First-principles data

crystal; space group; theory; result
Ag16Ge7O24Ru; #1; HSE06; "unit-cell volume 709.0 Å³; number of atoms in the cell 48"
AlB6Sb7; #8; PBE; unit cell volume (28 atoms) 556.8 Å³